First-principles data

Within r²SCAN+U, CaO24Ti8U3 (P-1) is found to have a magnetic moment per atom of 0.11 μ_B/atom.
Within r2SCAN, CGeMnSc2 (P4/mmm) is found to have a principal EFG component V_zz at the Sc site of -10.3 ×10²¹ V/m², an EFG asymmetry parameter η at the Sc site of 0.10, an absolute value of the nuclear quadrupole coupling constant of scandium of 54.8 MHz, a maximum scandium nuclear quadrupole resonance (NQR) frequency of 11.7 MHz, a principal EFG component V_zz at the Mn site of -16.0 ×10²¹ V/m² and an EFG asymmetry parameter η at the Mn site of 0.06.
Within HSE06, Mg3OsSc2 (P4/mmm) is found to have a bulk modulus of 59 GPa.
Hf2ZrSe4S2 (Cm) was studied in r2SCAN, where its mean atomic volume equals 25.0 Å³/atom.
NiPt3 (R-3m) was studied in r2SCAN, where its first-neighbor distance r(Ni–Pt) equals 2.59 Å and its shortest Pt–Pt distance equals 2.74 Å.
Within r2SCAN, MgPdS (F-43m) is found to have a mean atomic volume of 17.9 Å³/atom.
Zr2(PO4)2(SeO4) (Cc) was studied in r2SCAN (remark: has imaginary modes), where its most negative phonon frequency equals -23 cm-1, its ω_max equals 1202 cm-1 and its highest long-wavelength LO phonon frequency ω_LO equals 1202 cm-1.
CuGaO4Pt (Imma) was studied in r2SCAN, where its bulk modulus equals 173 GPa.
Within LDA, YAgSe2 (P2/m) (remark: doubtful: it includes the strain energy of another functional's geometry) is found to have a formation energy from the elements of -1.17 eV atom⁻¹.
AsBi4La8Te3 (R-3m) was studied in r²SCAN+rVV10, where its density of states at the Fermi energy including spin-orbit interaction equals 0.44 per eV per atom.
Al3NiPdPtZr3 (P-62c) was studied in LDA, where its density of electronic states g(E) within roughly 0.4 eV on either side of the Fermi level equals 0.504 states/eV per atom.
Ca4GeO20Si3Ti4 (P1) was studied in r2SCAN, where its Pugh's ratio B/G equals 1.90, its v_l equals 7.71 km s⁻¹, its shear sound velocity equals 4.29 km s⁻¹, its v_m equals 4.78 km s⁻¹, its Debye temperature equals 627 K and its amorphous limit of the lattice thermal conductivity equals 1.8 W/mK.